| Compound | Symmetry | Theory | Result |
|---|---|---|---|
| LaCmAu2 | Pbcm | r²SCAN | unit cell volume 2114 Å³; number of atoms in the cell 80 |
| Al$_{3}$Ga$_{3}$As$_{2}$Sb$_{4}$ | C222 | r²SCAN | unit cell volume (Z = 2) 524.3 Å³ |
| KNbS$_{2}$ | P6$_{3}$/mmc | r²SCAN | unit-cell volume (Z = 2) 160.6 Å³ |
| PbSnSe$_{3}$ | C2 | PBEsol | unit-cell volume 304.8 Å³; number of formula units Z 2 |